Calculated properties

According to r2SCAN + spin-orbit coupling, holes in Cu2InAlSe2S2 (C2) (remark: The undoped crystal's own electrons and holes change the coefficient by 10 μV/K or more up to 10¹⁸ per cm³ at 900 K, and the second set's often at heavier doping and lower temperature too. Those values hang on the gap, and on giving electrons and holes the same relaxation time. r2SCAN usually makes a gap too narrow. HSE06 gives these bands a gap of 1.71 eV) has a Seebeck coefficient (1e+18 cm⁻³ doping, 900 K) of 323 μV K⁻¹, a Seebeck coefficient (1e+19 cm⁻³ doping, 900 K) of 588 μV K⁻¹, a Seebeck coefficient (1e+20 cm⁻³ doping, 900 K) of 398 μV K⁻¹ and a Seebeck coefficient (1e+21 cm⁻³ doping, 900 K) of 207 μV K⁻¹.
At the PET-OMat-S (machine-learned potential) level, SrMg2Ag4 (I4/mmm) (remark: without LO-TO splitting) shows an ω_max(Γ) of 328 cm-1.
According to r2SCAN+rVV10, a-Hf0.54Si0.39Al0.07O0.79N0.79 (remark: a learned potential made the glass; this method failed its lab check; its conductivities tend to be low) has an Allen-Feldman thermal conductivity at 300 K of 0.701 W/m-K and an α(300 K) of 0.306 mm²/s.
At the r2SCAN meta-GGA level, CaGeN (No. 166) shows an atomic volume of 18 Å3/atom.
According to HSE06 hybrid DFT, the point defect Te_In in hexagonal GaInO3 (on 1 of 6 sublattice sites) has a calculated largest energy gap near the Fermi level of 2.044 eV and a calculated HOMO-LUMO gap of 0.000 eV. As measured, undoped GaInO3 (β-Ga2O3 type, C2/m) has a band gap of 3.3 eV (approximate).
At the r2SCAN+rVV10 level, CmAt3 (No. 148) shows an astatine electric field gradient (V_zz) of -32.3 ×10²¹ V/m² and an asymmetry parameter of the electric field gradient at At of 0.20.
At the r2SCAN+rVV10 level, C3H12BN (P21/c) shows an elastic tensor component C46 of -1.4 GPa.
According to HISS, ZnIrBa2N (No. 123) (uniaxial strain ∥ [110]: +1%) (remark: without LO-TO splitting) has an ω_max(Γ) of 814 cm-1.